r2SCAN+rVV10 predicts that Cs2TeSe4 (space group C2) has a unit cell volume (14 atoms) of 551.7 Å³. optB88-vdW predicts that intermetallic ZrCuGa2 (space group P4/nmm, #129) has a unit cell volume of 134.8 Å³ and a number of formula units Z of 2.